{"compound": "ZrTiFe2", "space_group": "P4/mmm, No. 123", "method": "r2SCAN", "site moments (Zr) [μB]": -0.51, "site moments (Ti) [μB]": -1.06, "site moments (Fe) [μB]": 2.00}
{"compound": "Pa2SbN2", "space_group": "I4/mmm, No. 139", "method": "r2SCAN", "site moments (Pa) [μB]": 0.30, "site moments (Sb) [μB]": -0.05}
{"compound": "VMnNi4", "space_group": "C2/m", "method": "r2SCAN", "site moments (V) [μB]": -1.32, "site moments (Mn) [μB]": 3.22}
{"compound": "Ni12IrPt3", "space_group": "P4/mmm, No. 123", "method": "r2SCAN", "site moments (Ir) [μB]": 0.83}
{"compound": "YZnF6", "space_group": "Fm-3m, No. 225", "method": "r2SCAN", "site moments (Zn) [μB]": 0.31, "site moments (F) [μB]": 0.11}
{"compound": "CeNbO4I", "space_group": "C2/m, No. 12", "method": "r2SCAN", "site moments (Ce) [μB]": 0.40}
{"compound": "RbVBrCl4", "space_group": "C2/m", "method": "r²SCAN+U+rVV10", "site moments (V) [μB]": 0.94}
{"compound": "Sr2La3CuFe4O15", "space_group": "R-3m, No. 166", "method": "r²SCAN+U", "site moments (Cu) [μB]": -0.84}
{"compound": "Tl2MnTi2S6", "space_group": "C2/m", "method": "r2SCAN", "site moments (Mn) [μB]": 4.21, "site moments (Ti) [μB]": 0.15}
{"compound": "Ba4CdIn", "space_group": "P4/mmm, No. 123", "method": "r2SCAN", "site moments (Cd) [μB]": -0.07, "site moments (In) [μB]": 0.09}
{"compound": "CoRh2Pt", "space_group": "I-4m2", "method": "r2SCAN", "site moments (Co) [μB]": 2.24, "site moments (Pt) [μB]": 0.23}
{"compound": "Zr11VO24", "space_group": "Pmm2, No. 25", "method": "r²SCAN+U", "site moments (V) [μB]": 0.78}
{"compound": "Sr2CeNpS6", "space_group": "P21/c", "method": "r²SCAN+rVV10", "site moments (Ce) [μB]": 0.05, "site moments (Np) [μB]": 2.89}
{"compound": "Bi25FeO39", "space_group": "P1, No. 1", "method": "r²SCAN+U", "site moments (Fe) [μB]": 3.76}
{"compound": "CuGaRhO4", "space_group": "P4122, No. 91", "method": "r²SCAN+U", "site moments (Cu) [μB]": 0.61, "site moments (Rh) [μB]": 0.12}
{"compound": "Cs2MgU2Te6", "space_group": "C2/m", "method": "r²SCAN+rVV10", "site moments (U) [μB]": 2.22}
{"compound": "Ti2Fe3Zn", "space_group": "P63/mmc", "method": "r2SCAN", "site moments (Ti) [μB]": -1.13, "site moments (Fe) [μB]": 2.26, "site moments (Zn) [μB]": -0.06}
{"compound": "Y2CrMnSi2C", "space_group": "Cm", "method": "r2SCAN", "site moments (Cr) [μB]": -1.85, "site moments (Mn) [μB]": 2.51}
{"compound": "NiPO4", "space_group": "Pnma", "method": "r²SCAN+U", "site moments (Ni) [μB]": 1.30}
{"compound": "Eu6TaO12", "space_group": "R-3", "method": "r2SCAN", "site moments (Eu) [μB]": 5.89}
{"compound": "TaFe4Zn", "space_group": "F-43m, No. 216", "method": "r2SCAN", "site moments (Ta) [μB]": -0.80, "site moments (Fe) [μB]": 2.21, "site moments (Zn) [μB]": -0.10}
{"compound": "Ba2ScRhO6", "space_group": "Fm-3m", "method": "r2SCAN", "site moments (Rh) [μB]": 0.88, "site moments (O) [μB]": 0.14}
{"compound": "Mn3Fe9Co", "space_group": "P1, No. 1", "method": "r2SCAN", "site moments (Co) [μB]": 2.00}
{"compound": "Ti2VAg", "space_group": "P4/mmm, No. 123", "method": "r2SCAN", "site moments (Ti) [μB]": -0.21, "site moments (V) [μB]": 1.43}
{"compound": "MoCoNi14", "space_group": "Amm2, No. 38", "method": "r2SCAN", "site moments (Mo) [μB]": -0.14, "site moments (Co) [μB]": 1.62}
{"compound": "NaAmIrH6", "space_group": "F-43m, No. 216", "method": "r2SCAN", "site moments (Am) [μB]": 6.28}
{"compound": "Fe3Co", "space_group": "Pmma, No. 51", "method": "r2SCAN", "site moments (Co) [μB]": 1.98}
{"compound": "NaUBrCl4", "space_group": "C2/m", "method": "r²SCAN+U", "site moments (U) [μB]": 1.86}
{"compound": "Fe2AuAl", "space_group": "P4mm", "method": "r2SCAN", "site moments (Au) [μB]": 0.04, "site moments (Al) [μB]": -0.07}
{"compound": "GdYb3V4O16", "space_group": "C222, No. 21", "method": "r2SCAN", "site moments (Gd) [μB]": 6.87}
{"compound": "NiRh3Pt4", "space_group": "I4/mmm, No. 139", "method": "r2SCAN", "site moments (Ni) [μB]": 1.07, "site moments (Pt) [μB]": 0.34}
{"compound": "LiCuSbO4", "space_group": "Imma, No. 74", "method": "r2SCAN", "site moments (Cu) [μB]": 0.67}